DFT results

| Crystal | Symmetry | System | Functional | Mean isomer shift δ with respect to CaSnO3 or SnO2 [mm/s] |
|---|---|---|---|---|
| ErV6Sn6 | No. 191 | 119Sn Mössbauer spectrum | r²SCAN | 1.78 |
| Mg4Sn5 | No. 139 | 119Sn Mössbauer spectrum | r²SCAN | 2.61 |
| Pd7Sn3 | C2/m | 119Sn Mössbauer spectrum | r²SCAN | 1.60 |
| BaAlSn3 | Cmcm | 119Sn Mössbauer spectrum | r²SCAN | 2.29 |